With r2SCAN, we obtain for BaAg2SnS4 (I222) a n(Ag 4d) per atom summed over filled states of 9.8, an occupied Ag 4d band center relative to the valence band maximum of -4.06 eV, a n(Ba 5p) per atom summed over filled states of 6.0, an occupied Ba 5p band center relative to the valence band maximum of -13.51 eV, a n(Sn 5s) per atom summed over filled states of 1.2 and an occupied Sn 5s band center relative to the valence band maximum of -9.52 eV.
With r2SCAN, we obtain for NbV3Cr4Al4 (P-3m1) (remark: the magnetic order is undecided) a largest atomic magnetic moment of 3.14 μB, a net magnetization of 0.26 T and a spin polarization ratio at the Fermi energy (absolute value) of 81 %.